Simulation summary

[r²SCAN] FeSi-type PdAl: convex hull distance ΔE_hull = 0.0 meV atom⁻¹, E_coh = 4.77 eV atom⁻¹, DOS at the Fermi level = 0.25 per eV per atom, γ_band = 1.20 mJ/(mol K²), ρ = 7.70 g cm⁻³; vs lab value: PdAl (rhombohedral, R-3): density 7.75 g/cm³ (298 K, X-ray density, X-ray diffraction)
[r²SCAN] ScPt2Ge (space group P63/mmc): convex hull distance ΔE_hull = 29 meV atom⁻¹, E_coh = 5.83 eV atom⁻¹, DOS at the Fermi level = 0.33 per eV per atom, γ_band = 3.12 mJ/(mol K²), ρ = 12.38 g cm⁻³, spin-orbit-corrected formation energy per atom = -0.993 eV atom⁻¹
[r²SCAN] B1 Ni1 W1 (space group Pnma): convex hull distance ΔE_hull = 14 meV atom⁻¹, E_coh = 6.64 eV atom⁻¹, DOS at the Fermi level = 0.55 per eV per atom, γ_band = 3.90 mJ/(mol K²), ρ = 13.72 g cm⁻³, spin-orbit-corrected formation energy per atom = -0.356 eV atom⁻¹
[r²SCAN] Ba6Sr5 (space group Immm): convex hull distance ΔE_hull = 55 meV atom⁻¹, E_coh = 1.89 eV atom⁻¹, DOS at the Fermi level = 1.00 per eV per atom, γ_band = 25.9 mJ/(mol K²), ρ = 3.01 g cm⁻³
[r²SCAN] C1 Mo1 Si2 V1 Y2 (space group Cm): convex hull distance ΔE_hull = 18 meV atom⁻¹, E_coh = 5.77 eV atom⁻¹, DOS at the Fermi level = 0.41 per eV per atom, γ_band = 6.72 mJ/(mol K²), ρ = 5.43 g cm⁻³
[r²SCAN] Cu6 Hf1 Zr1 (space group Pmm2): convex hull distance ΔE_hull = 42 meV atom⁻¹, E_coh = 4.56 eV atom⁻¹, DOS at the Fermi level = 0.54 per eV per atom, γ_band = 10.24 mJ/(mol K²), ρ = 9.63 g cm⁻³, spin-orbit-corrected formation energy per atom = -0.135 eV atom⁻¹
[r²SCAN+rVV10] As1 K1 Rb1 (space group Pmma): convex hull distance ΔE_hull = 55 meV atom⁻¹, E_coh = 2.06 eV atom⁻¹, DOS at the Fermi level = 0.60 per eV per atom, γ_band = 4.23 mJ/(mol K²), ρ = 2.88 g cm⁻³
[r²SCAN] In1 Nb6 Sn1 (space group Amm2): convex hull distance ΔE_hull = 21 meV atom⁻¹, E_coh = 5.67 eV atom⁻¹, DOS at the Fermi level = 0.72 per eV per atom, γ_band = 13.68 mJ/(mol K²), ρ = 8.76 g cm⁻³, spin-orbit-corrected formation energy per atom = -0.137 eV atom⁻¹
[r²SCAN] Ag7 Al12 Ca2 (space group P-6): convex hull distance ΔE_hull = 64 meV atom⁻¹, E_coh = 3.33 eV atom⁻¹, DOS at the Fermi level = 0.31 per eV per atom, γ_band = 15.3 mJ/(mol K²), ρ = 4.95 g cm⁻³
[r²SCAN] Ag3 Ga1 Sc4 (space group P4/mmm): convex hull distance ΔE_hull = 19 meV atom⁻¹, E_coh = 3.81 eV atom⁻¹, DOS at the Fermi level = 0.69 per eV per atom, γ_band = 13.04 mJ/(mol K²), ρ = 6.06 g cm⁻³
[r²SCAN] Al3 Mg1 Zr12 (space group P4/mmm): convex hull distance ΔE_hull = 12 meV atom⁻¹, E_coh = 5.27 eV atom⁻¹, DOS at the Fermi level = 0.83 per eV per atom, γ_band = 31.2 mJ/(mol K²), ρ = 5.84 g cm⁻³
[r²SCAN] C2 Hf3 Nb1 Sn2 (space group P3m1): convex hull distance ΔE_hull = 16 meV atom⁻¹, E_coh = 6.65 eV atom⁻¹, DOS at the Fermi level = 0.45 per eV per atom, γ_band = 8.48 mJ/(mol K²), ρ = 10.93 g cm⁻³, spin-orbit-corrected formation energy per atom = -0.740 eV atom⁻¹